Simulation summary

Task: estimate the r2SCAN result for KHC4O4Cl2 (P1) (remark: signs depend on the cell's orientation).
Answer: piezoelectric strain coefficient (d11) -0.4 pC/N, piezoelectric strain coefficient (d12) -0.8 pC/N, piezoelectric strain coefficient (d13) 0.8 pC/N, piezoelectric strain coefficient (d14) -1.6 pC/N, piezoelectric strain coefficient (d15) -7.8 pC/N and piezoelectric strain coefficient (d16) -1.2 pC/N

Q: What does r2SCAN give for Y3Ni4Sn2Si2 (Immm)?
A: The bulk modulus is 113 GPa.

Task: estimate the r²SCAN with HSE06 band edges result for Li on Zn's site in Hg2ZnS3 (Cmc21).
Answer: transition level above valence band (+1/-1) 0.31 eV and transition level below conduction band (+1/-1) 0.95 eV

Q: What does r2SCAN give for Pr(OH)3 (P63/m)?
A: The electron Frohlich coupling is 2.95, the electron polaron binding is 178 meV, the electron polaron mass is 1.1 m_e, the hole Frohlich coupling is 4.46, the hole polaron binding is 273 meV and the mean longitudinal polar phonon is 58 meV.

Q: What does r²SCAN+U+rVV10 give for C4H6K2MoO11 (P21)?
A: The nearest neighbours (H–O) is 0.97 Å, the nearest neighbours (H–C) is 1.09 Å, the nearest neighbours (C–O) is 1.22 Å, the nearest neighbours (O–O) is 1.46 Å, the nearest neighbours (Mo–O) is 1.70 Å and the nearest neighbours (K–O) is 2.65 Å.

Q: What does r²SCAN+rVV10 give for the (112) surface of RbBa4Sb3O (I4/mcm) (ending in half a plane of Rb2O2 over Ba)?
A: The outer atoms move out from slab middle (Rb) is -0.06 Å and the outer atoms move out from slab middle (O) is -0.56 Å.

Q: What does r2SCAN give for the (10-10) surface of EuZnGe (P63/mmc) (outermost layer half a plane of Eu, subsurface ZnGe)?
A: The moment within spheres of topmost atoms (Eu) is 6.84 μB.

Task: estimate the PET-OMAD-S (machine-learned potential) result for HfVInC (P-3m1).
Answer: elastic constant C44 82.48 GPa, Poisson's ratio (Hill average) 0.243, longitudinal speed of sound in a polycrystal 4.982 km/s, transverse speed of sound in a polycrystal 2.904 km/s and elastic Debye temperature 387.6 K

Task: estimate the SevenNet-0 (machine-learned potential) result for NaInSeTe (I212121) (remark: doubtful: it relaxed to a cell whose proportions differ from the given one's by over 8%).
Answer: shear modulus (Hill average) 7.21 GPa, Young's modulus (Hill average) 19.47 GPa, Poisson's ratio (Hill average) 0.351, longitudinal speed of sound in a polycrystal 2.792 km/s, transverse speed of sound in a polycrystal 1.338 km/s and elastic Debye temperature 136.2 K

Q: What does LDA give for V4SiSe8 (F-43m)?
A: The net magnetic moment is 0.1 μB/atom.

Q: What does r²SCAN+rVV10 give for sulvanite-type Cu3TaTe4?
A: The static dielectric constant is 9.

Task: estimate the r2SCAN result for MnPa4O10 (I4/m).
Answer: volume 13 Å³/atom